Simulation summary

[DFT (PBEsol)] 1T-LiTiS2 (space group P-3m1): unit-cell volume = 61.03 Å³, number of formula units Z = 1
[DFT (r2SCAN)] BiAlV2O8 (space group P-3m1): unit-cell volume (12 atoms) = 159.6 Å³, volume per atom = 13.30 Å³
[SevenNet-l3i5+D3(BJ) (machine-learned potential)] HgBaAsF (space group P4/nmm, no. 129): unit-cell volume (8 atoms) = 183.8 Å³
[hybrid DFT (HSE06)] Sc4Sr2BaO9 (space group R-3m, no. 166): unit-cell volume (hexagonal axes) = 671.2 Å³, number of formula units Z = 3, volume per atom = 13.98 Å³
[DFT (r2SCAN)] ULa2N3 (space group Immm, no. 71): unit-cell volume (12 atoms) = 203.4 Å³
[DFT (PBEsol)] UNCl (space group P4/nmm, no. 129): unit-cell volume (6 atoms) = 101.2 Å³
[DFT (PBE)] LiAsF6 (space group R-3): unit-cell volume (hexagonal axes) = 314.6 Å³, number of atoms in the cell = 24, volume per atom = 13.11 Å³
[DFT (r2SCAN)] Al2Sc6N (space group Fm-3m, no. 225): unit-cell volume (36 atoms) = 697.0 Å³, volume per atom = 19.36 Å³
[PET-OMat-S (machine-learned potential)] Zn4CuMn3 (space group Cmmm, no. 65): unit-cell volume (Z = 2) = 216.3 Å³
[GFN1-xTB (tight binding)] CuAu-ordered AlGaAs2: unit-cell volume (4 atoms) = 91.20 Å³
[DFT (PBEsol)] zinc-blende BP (space group F-43m): unit-cell volume = 92.41 Å³, number of atoms in the cell = 8, volume per atom = 11.55 Å³
[DFT (r2SCAN)] K2TaNbO6 (space group Amm2): unit-cell volume = 257.0 Å³, number of formula units Z = 2
[DFT (PBEsol)] AuRb3KICl2 (space group Pm, no. 6): unit-cell volume (8 atoms) = 306.8 Å³
[r2SCAN+D3(BJ)-ATM] Al3CuTi2 (space group R-3m, no. 166): unit-cell volume (hexagonal axes, Z = 3) = 268.9 Å³
[DFT-LDA] CuAu-ordered AlGaN2: unit-cell volume (4 atoms) = 42.71 Å³
[DFT (r2SCAN)] ThLa3 (space group P4/nmm, no. 129): unit-cell volume = 285.7 Å³, number of formula units Z = 2
[PET-OMat-S (machine-learned potential)] Ge2ZrHfO6 (space group Pmm2, no. 25): unit-cell volume = 141.8 Å³, number of formula units Z = 1
[PET-MAD-S 1.6 (machine-learned potential)] MoNbTaP3 (space group Amm2, no. 38): unit-cell volume = 368.2 Å³, number of formula units Z = 4
[r2SCAN+rVV10] CrAg2O4 (space group Pnma, no. 62): unit-cell volume = 374.6 Å³, number of atoms in the cell = 28
[PET-OMat-S (machine-learned potential)] Sr4Au4AsPBi2 (space group Imm2, no. 44): unit-cell volume (24 atoms) = 668.0 Å³
[PBE+U] Mn3CoLiO8 (space group R-3m, no. 166): unit-cell volume (hexagonal axes, 39 atoms) = 437.6 Å³, volume per atom = 11.22 Å³
[r2SCAN+U] Mn3TeO8 (space group P1, no. 1): unit-cell volume = 124.0 Å³, number of atoms in the cell = 12
[r2SCAN+D3(BJ)] ZrSnPtSe3Te3 (space group Cm): unit-cell volume = 965.6 Å³, number of formula units Z = 4, volume per atom = 26.82 Å³
[vdW-DF-cx] PbSb2Te4 (space group R-3m, no. 166): unit-cell volume (hexagonal axes, Z = 3) = 680.4 Å³
[DFT (r2SCAN)] Ga2AlAs3 (space group Cc): unit-cell volume = 547.2 Å³, number of atoms in the cell = 24
[r2SCAN+rVV10] Tb2BaS4 (space group Pnma, no. 62): unit-cell volume = 717.9 Å³, number of formula units Z = 4
[DFT (r2SCAN)] Al5Pt3Th2 (space group Cmc21, no. 36): unit-cell volume (40 atoms) = 764.4 Å³
[DFT (r2SCAN)] LaNaSe2 (space group R-3m, no. 166): unit-cell volume (hexagonal axes, Z = 3) = 343.1 Å³
[DFT (r2SCAN)] beta-TeO3 (remark: doubtful: two programs disagree under PBEsol): unit-cell volume (hexagonal axes, 24 atoms) = 275.6 Å³, volume per atom = 11.48 Å³
[DFT (PBE)] layered CoLiO2 (space group R-3m, no. 166): unit-cell volume (hexagonal axes, Z = 3) = 99.21 Å³
[DFT (r2SCAN)] RhSr2CdO5 (space group Immm, no. 71): unit-cell volume (18 atoms) = 255.7 Å³
[MACE-MPA-0 (machine-learned potential)] Pt4CaSrSb4 (space group P4mm, no. 99): unit-cell volume = 235.8 Å³, number of formula units Z = 1